First-principles data

FeCo2Ga3 (P4/mmm) by DFT (PBEsol) → total magnetic moment per formula unit 0.21 Bohr magnetons
In4Mg2SeS7 (Cm) by r²SCAN+rVV10 → magnetic moment per formula unit 0.00 μB
monoclinic AgO by r2SCAN meta-GGA → total moment μ_tot 0.00 μB per formula unit
CoZnSe2 (I-42d) by r²SCAN+rVV10 → net moment per formula unit 0.00 μB